formula & symmetry & method & remark & result \\
\hline
MnFeNi & I4mm & MEAM (force field) & not the ground state & cell volume V 70.64 Å³; number of formula units Z 2; volume per atom 11.77 Å³ \\
TaNi$_2$P$_2$ & P$\bar{3}$m1 & DFT (r2SCAN) & - & cell volume 66.97 Å³; number of atoms in the cell 5 \\
BaSr2Sn3O9 & P4/mmm & DFT (LDA) & - & volume of the conventional unit cell (15 atoms) 200.6 Å³; volume per atom 13.37 Å³ \\
Ca3La3Pt4 & Amm2 & DFT (r2SCAN) & - & cell volume 522.8 Å³; number of formula units Z 2; volume per atom 26.14 Å³ \\
Na$_2$Zn$_3$As$_2$Te & P6$_3$mc & DFT (r2SCAN) & - & cell volume V 368.0 Å³; number of formula units Z 2 \\
La$_3$Ge$_5$ & P$\bar{6}$2m & DFT (r2SCAN) & - & unit-cell volume 199.2 Å³; number of atoms in the cell 8 \\
hcp Sr & - & DFT (r2SCAN) & - & cell volume V 114.1 Å³; number of atoms in the cell 2; volume per atom 57.03 Å³ \\
Zr$_2$Mo$_3$Ir & P6$_3$/mmc & DFT (r2SCAN) & - & unit cell volume (12 atoms) 212.9 Å³ \\
LiScO$_2$ & I4$_1$/amd & BLYP & - & cell volume (16 atoms) 172.4 Å³; volume per atom 10.78 Å³ \\
rock-salt CaTe & Fm-3m & DFT (LDA) & - & cell volume V 239.8 Å³; number of formula units Z 4 \\
Ni2NH & P-4m2 & DFT (LDA) & - & volume of the conventional unit cell (Z = 1) 31.14 Å³ \\
Heusler ZrPd$_2$Sn & - & BEEF-vdW & - & unit-cell volume 296.4 Å³; number of atoms in the cell 16 \\
HfZrS$_4$ & P2$_1$/m & DFT (PBE) & - & unit cell volume 244.6 Å³; number of formula units Z 2; volume per atom 20.38 Å³ \\
Pb3Se2Te & P21/m & PET-MAD-S 1.6 (machine-learned potential) & - & cell volume V 377.3 Å³; number of atoms in the cell 12 \\
ordered Ge$_{0.375}$Si$_{0.625}$ & R3m & PET-MAD-S 1.6 (machine-learned potential) & - & cell volume V (hexagonal axes) 505.7 Å³; number of atoms in the cell 24 \\
U$_2$Co$_3$Ge & P6$_3$/mmc & AM05 & doubtful & unit cell volume (12 atoms) 167.1 Å³; volume per atom 13.93 Å³ \\